Computed values

MgSnO₂ in R3m, on the lattice of MgZnO2 | DFT-LDA | DOS near EF (about ±0.2 eV) 0.184 states/eV per atom | Fermi velocity averaged over the Fermi surface 4.654 10⁵ m/s
Ni2P3S in P-1 | DD-r²SCANH | lowest direct band-to-band transition energy minus band gap in DD-r2SCANH 0.15 eV